DFT results

Crystal & Method & Monochromatic cell efficiency η at 520 nm [%] & J–V curve fill factor at a laser wavelength of 520 nm [%] & Zero-bias spectral responsivity (SR) at a laser wavelength of 520 nm [mA/W] & Open-circuit voltage under 520 nm laser illumination [V] \\
\hline
wurtzite-stannite Cu2CdSiS4 & a photovoltaic cell's simulation (drift-diffusion, with HSE06's gap and AMSET on r2SCAN's bands) & 21.9 & 49 & 247 & 1.80 \\